Ti7Bi [I4/mmm], +3% biaxial strain in the (110) plane | r2SCAN | strain component in the direction normal to (110) -1.399 %